film of Al(111) on rock salt-type KBr(110) / r2SCAN+rVV10 (remark: this method failed a lab check: a work of adhesion's change between two substrates) / work of separation 0.31 J/m² / work of adhesion (at most twice the metal's surface energy) 0.31 J/m² / contact angle 134 degrees
NiGe(101) on a Ni2Ge(100) substrate / r2SCAN+rVV10 / work of separation 2.92 J/m² / shortest distance across 2.31 Å / contact potential -0.20 eV
film of Nb(110) on TiSi2(111) (C49 type) / r2SCAN+rVV10 (remark: this method failed its lab check) / work of separation 3.85 J/m² / work of adhesion (at most twice the metal's surface energy) 3.85 J/m² / contact angle 56 degrees
Ca3BiN(100) on a monoclinic BiVO4(010) substrate / r2SCAN+rVV10 / work of separation 1.54 J/m² / shortest distance across 2.12 Å / interface dipole -2.39 eV
TbHg(110) on a Sr2PdO3(001) substrate / r2SCAN+rVV10 (remark: this method failed a lab check: work of separation) / work of separation 1.67 J/m²
NbSe2(0001) on a CuSbS2(001) substrate / r2SCAN+rVV10 (remark: this method failed a lab check: work of separation) / work of separation 0.39 J/m²
P6/mmm AlB2(0001) on Pnma TiSi(110) / r2SCAN+rVV10 / work of separation 2.75 J/m² / shortest distance across 2.09 Å / contact potential 2.03 eV
Sm2O2S(0001) on a SiC2N4(110) substrate / r2SCAN+rVV10 / work of separation 0.72 J/m² / shortest distance across 1.63 Å / interface dipole -1.43 eV
Pd13Te3(100) on a PbSe(100) substrate / r2SCAN+rVV10 (remark: this method failed a lab check: work of separation) / work of separation 1.47 J/m²
BaSrTi2O6(110) [perovskite (100)] on a K2MgH4(001) substrate / r2SCAN+rVV10 / work of separation 1.68 J/m² / shortest distance across 1.97 Å / interface dipole 2.17 eV
hexagonal YSi2(10-11) on a CaMg2N2(0001) substrate / r2SCAN+rVV10 (remark: this method failed a lab check: work of separation) / work of separation 0.89 J/m²
Ge3N4(10-10) on an InP(110) substrate / r2SCAN+rVV10 / work of separation 1.65 J/m² / shortest distance across 1.72 Å / interface dipole -0.54 eV
Pd5B2(100) on a GaAs(110) substrate / r2SCAN+rVV10 (remark: this method failed a lab check: work of separation) / work of separation 1.86 J/m²
hexagonal MoS2(0001) on a La2O2Se(0001) substrate / r2SCAN+rVV10 / work of separation 0.40 J/m² / shortest distance across 2.99 Å / interface dipole 0.21 eV
KLaS2(10-14) on an In4Te3(010) substrate / r2SCAN+rVV10 / work of separation 0.267 J/m² / shortest distance across 2.80 Å / interface dipole -1.16 eV
InSbS3(001) on an AgCu2PS4(010) substrate / r2SCAN+rVV10 / work of separation 0.237 J/m² / shortest distance across 3.32 Å / interface dipole 0.0796 eV